First-principles data

FeF2 (space group #60) | HSE06 | calculated least direct gap 3.52 eV
MgHf2S4 (space group #12) | HSE06 | calculated band gap 0.00 eV